Calculated properties

AlGaTa₂O₈ [Cm, #8] by PBEsol -> unit cell volume 290.9 Å³, number of formula units Z 2
kesterite Cu₂MnGeS₄ by PET-OMat-S (machine-learned potential) -> unit cell volume 308.2 Å³, number of atoms in the cell 16
BaSrPb₆ [Fm3̄m, #225] by PBE -> volume of the conventional unit cell 1057 Å³, number of formula units Z 4, volume per atom 33.04 Å³
Er₂AlTe [Cmcm, #63] by r2SCAN -> volume of the unit cell (16 atoms) 419.8 Å³